Computed values

[r2SCAN+rVV10 shifted to the HSE06 gap] hexagonal RbCdAs (P63/mmc): n(0) = 3.28, clamped-ion dielectric permittivity ε(∞) = 10.8, 589 nm refractive index = 2.84, Δn (long-wavelength limit) = 1.447, birefringence value (Δn) at λ = 589 nm = 0.540, direct absorption onset at α = 1 μm⁻¹ = 0.49 eV
[r2SCAN shifted to the HSE06 gap] monoclinic lithium tantalate (C2/m): n(0) = 1.95, clamped-ion dielectric permittivity ε(∞) = 3.81, 589 nm refractive index = 1.99, Δn (long-wavelength limit) = 0.082, birefringence value (Δn) at λ = 589 nm = 0.087, reciprocal dispersive power = 34; vs experiment: LiTaO3 (R3c): refractive index 2.18 (single crystal, at 633 nm, listed as n0), electronic permittivity 4.73 (single crystal, at 500 nm, in the basal plane, square of index near 500 nm, not long-wavelength limit), size of the birefringence 0.002 (at 632.8 nm)
[r2SCAN+rVV10 shifted to the HSE06 gap] triclinic C11H9F3RuS (P-1): n(0) = 1.78, clamped-ion dielectric permittivity ε(∞) = 3.18, 589 nm refractive index = 1.82, Δn (long-wavelength limit) = 0.223, birefringence value (Δn) at λ = 589 nm = 0.257, reciprocal dispersive power = 34
[r2SCAN+rVV10 shifted to the HSE06 gap] hexagonal CsK3ZnSb2 (P63/mmc): n(0) = 2.45, clamped-ion dielectric permittivity ε(∞) = 5.98, 589 nm refractive index = 3.06, Δn (long-wavelength limit) = 0.576, birefringence value (Δn) at λ = 589 nm = 1.175, direct absorption onset at α = 1 μm⁻¹ = 1.85 eV
[r2SCAN+rVV10 shifted to the HSE06 gap] triclinic C6H20N4Si (P-1): n(0) = 1.57, clamped-ion dielectric permittivity ε(∞) = 2.47, 589 nm refractive index = 1.59, Δn (long-wavelength limit) = 0.024, birefringence value (Δn) at λ = 589 nm = 0.025, reciprocal dispersive power = 56
[r2SCAN shifted to the HSE06 gap] orthorhombic NaLiS (Pnma): n(0) = 1.95, clamped-ion dielectric permittivity ε(∞) = 3.82, 589 nm refractive index = 2.02, Δn (long-wavelength limit) = 0.018, birefringence value (Δn) at λ = 589 nm = 0.022, reciprocal dispersive power = 22
[r2SCAN+U+rVV10 shifted to the HSE06 gap] V3OF11 (P21): n(0) = 1.76, clamped-ion dielectric permittivity ε(∞) = 3.10, 589 nm refractive index = 1.80, Δn (long-wavelength limit) = 0.139, birefringence value (Δn) at λ = 589 nm = 0.143, reciprocal dispersive power = 25
[r2SCAN+rVV10 shifted to the HSE06 gap] orthorhombic RbSmGeSe4 (P212121): n(0) = 2.38, clamped-ion dielectric permittivity ε(∞) = 5.66, 589 nm refractive index = 2.55, Δn (long-wavelength limit) = 0.122, birefringence value (Δn) at λ = 589 nm = 0.174, direct absorption onset at α = 1 μm⁻¹ = 2.72 eV
[r2SCAN shifted to the HSE06 gap] BaCr2S4 (Pmmn): n(0) = 2.59, clamped-ion dielectric permittivity ε(∞) = 6.72, 589 nm refractive index = 2.91, Δn (long-wavelength limit) = 0.139, birefringence value (Δn) at λ = 589 nm = 0.238, direct absorption onset at α = 1 μm⁻¹ = 2.53 eV
[r2SCAN+rVV10 shifted to the HSE06 gap] Rb3NaTl2Cl6 (C2/m): n(0) = 1.74, clamped-ion dielectric permittivity ε(∞) = 3.02, 589 nm refractive index = 1.77, Δn (long-wavelength limit) = 0.015, birefringence value (Δn) at λ = 589 nm = 0.016, reciprocal dispersive power = 29
[r2SCAN shifted to the HSE06 gap] rhombohedral K3AgHf3S8 (R-3m): n(0) = 2.49, clamped-ion dielectric permittivity ε(∞) = 6.18, 589 nm refractive index = 2.73, Δn (long-wavelength limit) = 0.359, birefringence value (Δn) at λ = 589 nm = 0.523, direct absorption onset at α = 1 μm⁻¹ = 1.11 eV
[r2SCAN+U shifted to the HSE06 gap] triclinic CsGeVF6 (P1): n(0) = 1.51, clamped-ion dielectric permittivity ε(∞) = 2.29, 589 nm refractive index = 1.53, Δn (long-wavelength limit) = 0.045, birefringence value (Δn) at λ = 589 nm = 0.047, reciprocal dispersive power = 54